First-principles data

When LiVF₆ (C2/m, No. 12) is calculated with r²SCAN, the conventional cell volume (Z = 2) is 202.3 Å³. When Sc2ZrIn (I-4m2) is calculated with r²SCAN, the conventional cell volume (Z = 2) is 182.5 Å³.